First-principles data

We ran r²SCAN on Rb2Na2CmO4 (space group #12) and found that its total magnetic moment is 0.00 μB per formula unit.